Simulation summary

compound  symmetry  method  result
Sr2HfGeO6  P4/mmm  r2SCAN  mean Bader charge (Sr) 1.63 e; mean Bader charge (Hf) 2.69 e; mean Bader charge (Ge) 2.50 e; mean Bader charge (O) -1.41 e
C20H15ClN2O  P-1  r2SCAN+rVV10  mean Bader charge (C) 0.13 e; mean Bader charge (H) 0.14 e; mean Bader charge (O) -1.22 e; mean Bader charge (N) -1.34 e; mean Bader charge (Cl) -0.77 e
ordered Cs0.5Na1.5U2MoO10  P-1  r2SCAN  mean Bader charge (Cs) 0.93 e; mean Bader charge (Na) 0.91 e; mean Bader charge (U) 3.04 e; mean Bader charge (Mo) 2.74 e; mean Bader charge (O) -1.06 e
PtCuAl4  P4/mmm  r2SCAN  mean Bader charge (Pt) -4.06 e; mean Bader charge (Cu) -2.95 e; mean Bader charge (Al) 1.75 e
KAuI3  P2_1/c  r2SCAN+rVV10  mean Bader charge (K) 0.85 e; mean Bader charge (Au) 0.07 e; mean Bader charge (I) -0.30 e
Rh3Ir3Pt  R-3  r2SCAN  mean Bader charge (Rh) 0.10 e; mean Bader charge (Ir) -0.02 e; mean Bader charge (Pt) -0.23 e
Pu2Ti2O5Se2  I4/mmm  r2SCAN  mean Bader charge (Pu) 1.94 e; mean Bader charge (Ti) 2.26 e; mean Bader charge (O) -1.24 e; mean Bader charge (Se) -1.09 e
Cs2KAl3F12  R-3m  r2SCAN  mean Bader charge (Cs) 0.94 e; mean Bader charge (K) 0.90 e; mean Bader charge (Al) 2.64 e; mean Bader charge (F) -0.89 e
Na2La2PaSe6  C2/m  r2SCAN+rVV10  mean Bader charge (Na) 0.86 e; mean Bader charge (La) 1.84 e; mean Bader charge (Pa) 2.11 e; mean Bader charge (Se) -1.25 e
Tl4OBr2  P2_1/m  r2SCAN+rVV10  mean Bader charge (Tl) 0.63 e; mean Bader charge (O) -1.17 e; mean Bader charge (Br) -0.68 e
BaCo2(PO4)2·H2O  C2  r2SCAN+U  mean Bader charge (Ba) 1.71 e; mean Bader charge (Co) 1.45 e; mean Bader charge (H) 0.63 e; mean Bader charge (P) 3.86 e; mean Bader charge (O) -1.51 e
MnOF  Imma  r2SCAN+U  mean Bader charge (Mn) 1.91 e; mean Bader charge (O) -1.14 e; mean Bader charge (F) -0.77 e
LaYRh4In2  P-6m2  r2SCAN  mean Bader charge (La) 1.45 e; mean Bader charge (Y) 1.72 e; mean Bader charge (Rh) -0.95 e; mean Bader charge (In) 0.32 e
BaLaO2Cl  P4mm  r2SCAN+rVV10  mean Bader charge (Ba) 1.54 e; mean Bader charge (La) 2.05 e; mean Bader charge (O) -1.38 e; mean Bader charge (Cl) -0.83 e
ordered Ga0.5Al0.5Sb  P-4m2  r2SCAN+rVV10  mean Bader charge (Ga) 0.39 e; mean Bader charge (Al) 1.81 e; mean Bader charge (Sb) -1.10 e
Fe2Ni  P-3m1  r2SCAN  mean Bader charge (Fe) 0.16 e; mean Bader charge (Ni) -0.32 e
NiIrSbO6  P42nm  r2SCAN+U  mean Bader charge (Ni) 1.42 e; mean Bader charge (Ir) 2.11 e; mean Bader charge (Sb) 3.03 e; mean Bader charge (O) -1.09 e
C14H14O6  P-1  r2SCAN+rVV10  mean Bader charge (C) 0.40 e; mean Bader charge (H) 0.10 e; mean Bader charge (O) -1.18 e
YCoIn4Ga  P4/mmm  r2SCAN  mean Bader charge (Y) 1.48 e; mean Bader charge (Co) -0.51 e; mean Bader charge (In) -0.07 e; mean Bader charge (Ga) -0.67 e
HfAgSi  P-6m2  r2SCAN  mean Bader charge (Hf) 1.46 e; mean Bader charge (Ag) -0.84 e; mean Bader charge (Si) -0.62 e
SrAcCrO4  I4mm  r2SCAN+U  mean Bader charge (Sr) 1.58 e; mean Bader charge (Cr) 1.83 e; mean Bader charge (Ac) 2.22 e; mean Bader charge (O) -1.41 e
In2AlAsSe3  Cm  r2SCAN+rVV10  mean Bader charge (In) 1.04 e; mean Bader charge (Al) 2.15 e; mean Bader charge (As) -1.41 e; mean Bader charge (Se) -0.94 e
Li4Ni7O14  P-1  r2SCAN+U  mean Bader charge (Li) 0.91 e; mean Bader charge (Ni) 1.49 e; mean Bader charge (O) -1.00 e
Sb2TeS2  R3m  r2SCAN+rVV10  mean Bader charge (Sb) 1.01 e; mean Bader charge (Te) -0.28 e; mean Bader charge (S) -0.87 e
Ca3Rh2P2  Pbcm  r2SCAN  mean Bader charge (Ca) 1.35 e; mean Bader charge (Rh) -0.86 e; mean Bader charge (P) -1.16 e
GaNb4Te6Se2  Imm2  r2SCAN+rVV10  mean Bader charge (Ga) 0.67 e; mean Bader charge (Nb) 1.22 e; mean Bader charge (Te) -0.64 e; mean Bader charge (Se) -0.85 e
KGaP4O12  C2/m  r2SCAN  mean Bader charge (K) 0.91 e; mean Bader charge (Ga) 2.15 e; mean Bader charge (P) 3.88 e; mean Bader charge (O) -1.55 e
Ag3IrCl6F2  C2/m  r2SCAN  mean Bader charge (Ag) 0.86 e; mean Bader charge (Ir) 1.21 e; mean Bader charge (Cl) -0.41 e; mean Bader charge (F) -0.67 e
ScMoAl  Imma  r2SCAN  mean Bader charge (Sc) 1.49 e; mean Bader charge (Mo) -1.54 e; mean Bader charge (Al) 0.06 e
KAg2Br3  Pmmn  r2SCAN+rVV10  mean Bader charge (K) 0.84 e; mean Bader charge (Ag) 0.50 e; mean Bader charge (Br) -0.61 e
K4U3PuS8  R-3m  r2SCAN+rVV10  mean Bader charge (K) 0.80 e; mean Bader charge (U) 1.94 e; mean Bader charge (Pu) 1.71 e; mean Bader charge (S) -1.34 e
C16H18N4O4  P-1  r2SCAN+rVV10  mean Bader charge (C) 0.39 e; mean Bader charge (H) 0.13 e; mean Bader charge (O) -1.25 e; mean Bader charge (N) -0.92 e